Computed values

When Ge9Si2C5 (Pm) is calculated with PBEsol, the conventional cell volume is 262.6 Å³, the number of formula units Z is 1 and the volume per atom is 16.41 Å³.